alpha-TeO2, V(O) defect by r2SCAN with HSE06 band edges (remark: further charges may be stable) -> transition level above valence band (+2/0) 1.87 eV, transition level below conduction band (+2/0) 2.29 eV
BaMg3TiN4 (Cm), Li on Mg's site, site 2a at 0.18 0 0.56 by r2SCAN with HSE06 band edges -> emission width at 300 K (electron capture at charge 0) 0.45 eV
Sc4N2Te3 (Pnma), +3% uniaxial deformation along [100] by AK13 -> calculated smallest direct gap 1.573 eV
Ca3Na2Br6Cl2 (R-3m) by r2SCAN+rVV10 -> mean Bader charge (Na) 0.89 e, mean Bader charge (Ca) 1.57 e, mean Bader charge (Br) -0.81 e, mean Bader charge (Cl) -0.81 e
Co5Fe12Ce2 (R-3m) by r²SCAN -> states at the Fermi level per eV per atom of its element (Ce 5d) 0.49, states at the Fermi level per eV per atom of its element (Ce 4f) 1.67, states at the Fermi level per eV per atom of its element (Fe 3d) 0.68, states at the Fermi level per eV per atom of its element (Co 3d) 0.83
LiOsF6 (P312) by MACE-MPA-0 (machine-learned potential) -> lowest optical phonon at the zone centre (negative if imaginary) 103.5 cm⁻¹
PdMnSr2O6 (R-3) by r2SCAN+U -> mean phonon frequency 304 cm-1, Debye temperature of the mean phonon frequency 583 K, widest phonon gap 43 cm-1, zero point energy 56.5 meV/atom, isochoric specific heat at 298 K 0.471 J/(g K)
(110)-oriented NbTiO4 surface (I4_1md), 4.7 Å thin film by GGA-PBEsol -> work function 4.22 eV
Zn2CuNi6 (C2/m) by r2SCAN + SOC -> magnetic anisotropy constant 0.29 MJ/m³, magnetic anisotropy energy 0.044 meV per magnetic atom, magnetic anisotropy field 3.3 T, magnetic hardness parameter 2.75, bound on the energy product 9 kJ/m³, spin magnetisation 0.22 T
Ag(100)/MgS(100) interface by r2SCAN+rVV10 with HSE06 band edges (remark: this method failed a lab check: a barrier's change between two metals on one substrate) -> electron barrier 1.47 eV, hole barrier 2.37 eV
Sn2Al3FeSc3 (P-62m) by r²SCAN -> mean Bader charge (Sc) 1.48 e, mean Bader charge (Fe) -2.84 e, mean Bader charge (Al) 0.88 e, mean Bader charge (Sn) -2.12 e
Cs3UBr6 (P21/c) by r2SCAN+U -> energy above hull 19 meV/atom, density 4.02 g/cm³
CaSe2O6 (P2_1/c) by r²SCAN -> energy above hull 51 meV/atom, cohesive energy 4.08 eV/atom, density 3.24 g/cm³
HgZn3S2Se2 (Cmm2) by HISS -> bulk modulus 71 GPa
FeCoB2 (Amm2) by MACE-MPA-0 (machine-learned potential) -> lowest optical phonon at the zone centre (negative if imaginary) 221.2 cm⁻¹
Ba3Lu4O9 (R32) by r²SCAN -> formation energy -3.48 eV/atom
InHgP2 (P-4m2) by r2SCAN+rVV10 -> shear modulus 16 GPa, Young's modulus 45 GPa
PtZnO3 (R3c), temperature: 300 by HSE -> lattice thermal conductivity in its best direction at 300 K by the Boltzmann equation in HSE06 18.56 W/(m K), mean lattice thermal conductivity with one isotope of each element at 300 K by the Boltzmann equation in HSE06 18.16 W/(m K), share of the heat-carrying phonons' scattering that is by four-phonon collisions at 300 K by the Boltzmann equation in HSE06 7.4 %, free path beyond which half of the heat is carried at 300 K by the Boltzmann equation in HSE06 124.8 nm, lattice thermal conductivity along a at 300 K by the Boltzmann equation in HSE06 17.62 W/(m K), lattice thermal conductivity along b at 300 K by the Boltzmann equation in HSE06 17.62 W/(m K)
C15 Ru2Th by r²SCAN -> permittivity at 633 nm (ε1) -1.9, permittivity at 633 nm (ε2) 27
fluorite-type GeO2 by HSE06+D3(BJ) -> calculated band gap 1.10 eV; vs experiment: GeO2 (rutile, P42/mnm): band gap 4.68 eV
InGaN2 (P3m1) by GFN1-xTB (tight binding) -> lowest optical phonon at the zone centre (negative if imaginary) 78.70 cm⁻¹
Ni4Pr3Ge4 (Immm) by r²SCAN -> elastic constant (C11) 187 GPa, elastic constant (C12) 68.8 GPa, elastic constant (C13) 89.5 GPa, elastic constant (C22) 150 GPa, elastic constant (C23) 77.4 GPa, elastic constant (C33) 179 GPa
Al8Y3La (P3m1) by r²SCAN -> plasma frequency 3.49 eV, rms Fermi velocity 4.17 ×10⁵ m/s, resistivity times mean free path 18.7 ×10⁻¹⁶ Ω m², lowest plasma frequency 3.32 eV, highest plasma frequency 3.80 eV, resistivity times mean free path along best axis 16.7 ×10⁻¹⁶ Ω m²
CdCs2F5 (P4/mmm) by r²SCAN -> field gradient Vzz (Cs) 8.00 ×10²¹ V/m², field gradient's asymmetry (Cs) 0.17, quadrupole coupling size (Cs) 0.663 MHz, highest NQR line (Cs) 0.142 MHz, field gradient Vzz (Cd) -5.15 ×10²¹ V/m², field gradient's asymmetry (Cd) 0.00
α-Li3N by r2SCAN shifted to the HSE06 gap -> refractive index at long wavelengths 2.18, electronic permittivity 4.74, refractive index at 589 nm 2.46, birefringence at long wavelengths 0.039, birefringence at 589 nm 0.095, onset of direct absorption at 1 per μm 2.25 eV; vs experiment: refractive index 2.12 (at 589 nm)
Ta2FeBa3O9 (C2/m) by r2SCAN+U -> largest spin moment within a sphere 3.51 μB
Pd3Au2Sn2 (C2/m) by r²SCAN -> absorption of a small sphere in water (400 to 700 nm) 20 μm²/μm³, absorption of a small sphere in water (700 to 1350 nm) 4.6 μm²/μm³
BiYO4 (P2/c), neutral V(O) defect, 4g site at (0.24, 0.06, 0.57), under O-rich conditions by r²SCAN -> unrelaxed formation energy 2.40 eV, change of net moment 0.0 μB
BaCu2Te2O6Cl2 (P2_1) by r2SCAN+U -> electrons per atom (filled shells, Ba 5p) 5.9, band centre from the valence band top (filled shells, Ba 5p) -10.49 eV, electrons per atom (filled shells, Cu 3d) 9.2, band centre from the valence band top (filled shells, Cu 3d) -3.29 eV, electrons per atom (filled shells, Te 5s) 1.3, band centre from the valence band top (filled shells, Te 5s) -8.13 eV
Al6Cu5Ir (Immm) by r²SCAN -> states at the Fermi level per eV per atom of its element (Ir 5d) 0.21, states at the Fermi level per eV per atom of its element (Cu 3d) 0.050, states at the Fermi level per eV per atom of its element (Al 3p) 0.17
Y2GdAs3 (P-3m1) by r²SCAN -> volume 25.0 Å³/atom
Zn3PI3 (Pm) by GGA-PBEsol -> volume 28.9 Å³/atom